Formula  Space group  Case  Functional  Remark  Result
Na2TlSbS4  P-421c  -  r2SCAN+rVV10  -  field gradient Vzz (Na) -0.64 ×10²¹ V/m²; field gradient's asymmetry (Na) 0.06; quadrupole coupling size (Na) 1.61 MHz; highest NQR line (Na) 0.807 MHz; field gradient Vzz (Tl) -2.34 ×10²¹ V/m²; field gradient's asymmetry (Tl) 0.00
Nb2Si  I4/mcm  -  PBEsol+DMFT at 600 K with a fixed double counting  -  magnetic ions' share of the states at the poorer edge of the gap by DMFT, taken as 0 if there is no gap or a wide band sets it 0.00 %
Hf2TiS3  P-62c  -  PBEsol  -  transverse speed of sound in a polycrystal 3.434 km/s; elastic Debye temperature 450.1 K
C6H4BF3N2Se  P-1  -  r2SCAN+rVV10  -  elastic constant (C11) 31.7 GPa; elastic constant (C12) 12.6 GPa; elastic constant (C13) 10.1 GPa; elastic constant (C22) 20.9 GPa; elastic constant (C23) 5.4 GPa; elastic constant (C33) 29.5 GPa
La3Ru2Cu2Ge4  Immm  -  r²SCAN  -  wavelength (dip in reflectance) 420 nm; reflectance (dip in reflectance) 40 %
Ti3Pd12Ag  P4/mmm  -  r²SCAN  -  theoretical band gap 0.00 eV
ordered W0.5Mo0.5Te1.5Se0.5  P3m1  -  r2SCAN+rVV10 and r2SCAN  -  hole Frohlich coupling 0.069; hole polaron binding 2.1 meV; mean longitudinal polar phonon 30 meV
W2CrFe  Fm-3m  -  LDA  -  lowest optical phonon at the zone centre (negative if imaginary) 159.7 cm⁻¹
Nb2MoRu  Fm-3m  -  PBEsol  without LO-TO splitting  highest zone-center phonon 226 cm⁻¹
LiCa2AcSe4  P2/m  -  HSE06  -  theoretical band gap 2.32 eV
La3InSe6  Cmc21  -  r2SCAN+rVV10  -  energy above hull 29 meV/atom; cohesive energy 5.08 eV/atom; density 5.56 g/cm³
monolayer α-In2Se3 (tetrahedral In down) on RhTe2  -  -  r2SCAN+rVV10 with HSE06 band edges  this method failed a lab check: a barrier's change between two contacts, against spectra  electron barrier 0.975 eV; hole barrier 0.563 eV
Cu4CoGe2S7  C2  -  r²SCAN  -  mean on site force constant (Cu) 71 N/m; mean on site force constant (Co) 135 N/m; mean on site force constant (Ge) 215 N/m; mean on site force constant (S) 159 N/m
Sr2Mg(BO3)2  C2/m  T/K = 300  r²SCAN  -  median free path (heat carriers) 20 nm; median speed (heat carriers) 3.2 km/s; median lifetime (heat carriers) 4.8 ps
ordered Sc2Cd0.5Zn0.5Cu  R-3m  -  PBEsol  -  elastic constant C33 160.3 GPa; elastic constant C44 33.22 GPa; Poisson's ratio (Hill average) 0.309; longitudinal speed of sound in a polycrystal 5.000 km/s; transverse speed of sound in a polycrystal 2.630 km/s; elastic Debye temperature 333.4 K
ScZr5In3  P63/mcm  -  r²SCAN  -  site moments (Sc) 0.58 μB
Er10Pb4C3  I4/mmm  -  r²SCAN  -  density 10.43 g/cm³; energy above competing phases 0 meV/atom; states at Fermi level 0.35 per eV per atom
R-3m Ca2AsI(0001) on Fd-3m Si(111)  -  -  r2SCAN+rVV10 with HSE06 band edges  -  valence offset (film less substrate) -0.281 eV; conduction offset (film less substrate) 0.707 eV
titanite-type CaAlSiO4F  -  Co substituting for Al (Co_Al)  r2SCAN with HSE06 band edges  further charges may be stable  emission width at 300 K (electron capture at charge +1) 0.67 eV
ordered Hf0.5Ti0.5Sn2Al3  I-42m  -  r2SCAN+D3(BJ)-ATM  -  density of states within about 0.4 eV of the Fermi level 0.352 states/eV per atom
YScIr2Ga4  Amm2  -  r²SCAN  -  shear modulus 38.7 GPa; Young's modulus 105 GPa; Poisson ratio 0.35; density 9.47 g/cm³; hydrostatic bulk modulus 114 GPa; universal anisotropy index 2.8
Ti4P3  I-43d  -  r²SCAN  -  rms displacement along one axis at 0 K (Ti) 0.043 Å; rms displacement along one axis at 0 K (P) 0.045 Å
CaTa4O11  P6322  -  r²SCAN  -  compliances at 0 K (S11 + S12) 2.73 1/TPa; compliances at 0 K (S13) -0.80 1/TPa; compliances at 0 K (S33) 3.09 1/TPa
Pt5ZnAs  P4/mmm  -  r2SCAN, intrinsic part, bands filled at 300 K  -  spin Hall conductivity in r2SCAN 332 ħ/e S/cm; spin Hall conductivity in r2SCAN with the spin along its own flow 36 ħ/e S/cm